DFT results

r²SCAN predicts that AcCm3N4 (Amm2) has an energy of formation of -1.45 eV/atom.

r2SCAN+rVV10 predicts that Cs₂NaAlSb₂ (No. 72) has a mean electron mass of 0.57 m_e.

r2SCAN+U gives Sr$_2$VO$_4$ (P2$_1$/c) a bulk over shear modulus of 2.14, a longitudinal sound speed of 5.57 km/s, a transverse sound speed of 2.99 km/s, a mean sound speed of 3.34 km/s, a Debye temperature of 402 K and a minimum lattice thermal conductivity of 1.1 W/(m K).

GGA-PBEsol predicts that a (11$\bar{2}$0)-oriented CsNiCl3-type rubidium cobalt trichloride surface (6.9 Å film) has a work function of 4.94 eV.

r²SCAN predicts that Sr$_2$PdPt (Fm$\bar{3}$m) has an interband ε2 (0.5 eV) of 37, an interband ε2 (0.75 eV) of 38, an interband ε2 (1 eV) of 36, an interband ε2 (1.25 eV) of 32, an interband ε2 (1.5 eV) of 32 and an interband ε2 (2 eV) of 16.

r²SCAN gives CaMnBeP$_2$ (P4/nmm) a largest atomic moment of 3.41 μB, a magnetisation of 0.00 T and a lead of parallel spins over the best other order of -270 meV per magnetic atom.

r²SCAN gives HfNbO₄ (No. 2) a volume of 11.3 Å³/atom.

r2SCAN+rVV10 gives trigonal SiO$_2$(10$\bar{1}$0) on InTaO$_4$(010) a shortest distance across of 1.68 Å.

r²SCAN gives a (001)-oriented Cu$_2$Al surface (Cmcm) a surface energy of 1.30 J/m2.

r2SCAN with HSE06 band edges predicts that S on Cd's site in zinc-blende CdS (F-43m) (remark: further charges may be stable) has a unpaired electrons (charge +2) of 0.00, a unpaired electrons (charge +1) of 1 and a unpaired electrons (charge 0) of 0.00.

r2SCAN with spin–orbit coupling predicts that holes in Ag2MgSiTe4 (I-42m) (remark: The undoped crystal's own electrons and holes change the coefficient by 10 μV/K or more up to 10¹⁸ per cm³ at 900 K, and the second set's often at heavier doping and lower temperature too. Those values hang on the gap, and on giving electrons and holes the same relaxation time. r2SCAN usually makes a gap too narrow. HSE06 gives these bands a gap of 1.22 eV) has a highest power factor over relaxation time (with a coefficient of at least 100 microvolt per K, 300 K) of 5.7 ×10¹⁰ W/(m K² s) and a highest power factor over relaxation time (with a coefficient of at least 100 microvolt per K, 600 K) of 30 ×10¹⁰ W/(m K² s).

r2SCAN with HSE06 band edges gives Ga-site Cr in monoclinic GaAlO$_3$ an emission width at 300 K (hole capture at charge 0) of 0.77 eV.

MS2 predicts that a H interstitial in MgZr$_2$TiN$_4$ (R$\bar{3}$m) (remark: in a cell of 24 atoms) has a binding energy of one added H atom of -1.06 eV and a volume that one added H atom takes up of 2.6 Å³.

r2SCAN+rVV10 gives a random solid solution of Ga$_{0.625}$In$_{0.375}$Se (R3m) an energy of formation of -0.66 eV/atom.

HSE06 with spin–orbit coupling gives hole transport in Ge$_3$SiO$_8$ (P3$_2$21) (remark: The holes are so heavy that they may hop rather than move in bands, which the calculation assumes) a highest power factor over relaxation time (300 K) of 9.0 ×10¹⁰ W/(m K² s), a highest power factor over relaxation time (600 K) of 11 ×10¹⁰ W/(m K² s) and a highest power factor over relaxation time (900 K) of 12 ×10¹⁰ W/(m K² s).

HSE gives a (101)-oriented YGeS surface (P4/nmm) (6.9 Å film) a calculated smallest direct gap of 1.380 eV.

r²SCAN gives Rh$_2$PdZn$_9$ (P4/mmm) a states at the Fermi level per eV per atom of its element (Rh 4d) of 0.54, a states at the Fermi level per eV per atom of its element (Pd 4d) of 0.19 and a states at the Fermi level per eV per atom of its element (Zn 3d) of 0.010.

MACE-MPA-0 (machine-learned potential) gives WMnFeGa (P$\bar{4}$3m) a volume of 13.0 Å³/atom.

r2SCAN+rVV10 predicts that C$_{14}$H$_{13}$N$_3$O$_2$ (P$\bar{1}$) has an energy above hull of 232 meV/atom, a cohesive energy of 5.06 eV/atom and a density of 1.40 g/cm³.

r²SCAN predicts that the (211) surface of CaPd3O4 (Pm-3n) has a work function of 4.87 eV.

r2SCAN+U gives rhodonite (manganese(II) metasilicate) a rms displacement along one axis at 0 K (Mn) of 0.046 Å, a rms displacement along one axis at 0 K (Si) of 0.042 Å and a rms displacement along one axis at 0 K (O) of 0.058 Å.

r²SCAN predicts that TiV$_2$Cu (P4mm) has a states at the Fermi level of 0.96 per eV per atom.

r²SCAN gives V$_2$Rh$_3$Pd$_3$ (Pmmm) a plasma frequency of 4.30 eV, a rms Fermi velocity of 3.22 ×10⁵ m/s, a resistivity times mean free path of 9.87 ×10⁻¹⁶ Ω m², a lowest plasma frequency of 4.06 eV, a highest plasma frequency of 4.53 eV and a resistivity times mean free path along best axis of 8.49 ×10⁻¹⁶ Ω m².

r2SCAN+U gives Sr$_3$Fe$_2$O$_6$ (R$\bar{3}$c) a nearest neighbours (Fe–O) of 2.03 Å and a nearest neighbours (Sr–O) of 2.46 Å.